We ran r2SCAN on Ca2CuNSe (space group P4/mmm, No. 123) and found that its mean electron mass is 0.41 m_e.
When VCu (space group P21/m, No. 11) is calculated with PBEsol, the volume is 12 Å³/atom.